| Crystal | Method | Remark | Result |
|---|---|---|---|
| bilayer with ZrNI on top of W0.25Mo0.75S2 | r²SCAN+rVV10 with HSE06 band edges | this method failed a lab check: barrier for holes | valence-band edge of W0.25Mo0.75S2 above that of ZrNI -0.743 eV |
| bilayer with MoSeS on top of WSeS | r²SCAN+rVV10 with HSE06 band edges | this method failed a lab check: barrier for holes | valence-band edge of WSeS above that of MoSeS 0.367 eV |
| bilayer with SnS on top of MoSe2 | r²SCAN+rVV10 with HSE06 band edges | this method failed a lab check: barrier for holes | valence-band edge of MoSe2 above that of SnS -0.444 eV |
| bilayer with MoTeS on top of PtSTe | r²SCAN+rVV10 with HSE06 band edges | this method failed a lab check: barrier for holes | valence-band edge of PtSTe above that of MoTeS 1.05 eV |